Simulation summary

- MnAlB [Cmcm], double counting: fixed, kelvin: 600: PBEsol+DMFT at 600 K with a fixed double counting, paramagnetic DMFT-calculated electronic gap of the paramagnet 0.0 eV, m*/m_DFT from DMFT 2.7, Sommerfeld parameter γ per f.u. in dynamical mean-field theory (DMFT) 24.8 mJ/(mol K²), maximum persistent local moment μ_loc (one Cartesian component, paramagnetic DMFT) 1.1 μ_B, maximum instantaneous local moment along a single axis (DMFT) 2.16 μ_B
- FeCoSi [P-3m1, trigonal], double counting: fixed, kelvin: 600: PBEsol+DMFT at 600 K with a fixed double counting, paramagnetic DMFT-calculated electronic gap of the paramagnet 0.0 eV, maximum persistent local moment μ_loc (one Cartesian component, paramagnetic DMFT) 2.4 μ_B, maximum instantaneous local moment along a single axis (DMFT) 2.62 μ_B